Computed values

crystal; case; functional; unrelaxed formation energy [eV]; change of net moment [μB]
chalcopyrite silver aluminum selenide; neutral Al vacancy, aluminum-rich environment; DFT (r2SCAN); 5.30; 1